Computed values

Crystal, Symmetry, Functional, Remark, Total magnetic moment [μB/formula unit]
Sr3Ga2As4, C2/c, r2SCAN, -, 0.00
TlReO4, I41/a, HSE06, -, 0.00
Ba3Sr3Mn2N6, P-6, revPBE, another spin order may be lower, 2.07
Na2AgAuS2, Ibam, PBEsol, -, 0.00
ErBO3, R-3c, r2SCAN, 4f moments left out, 0.00
LaCrAsS, P4/nmm, HSE03, -, 0.00
Co7Si, Fmm2, r2SCAN, -, 11.27
MnCO3, Pnma, r2SCAN+U, -, 0.00
NaCl-type ScAs, -, r2SCAN, -, 0.00
Rb2CaSiO4, I-4, LDA, -, 0.00
LaMgAlTe4, I222, r2SCAN, -, 0.00
SnO2, I4/m, r2SCAN+U+rVV10, -, 0.00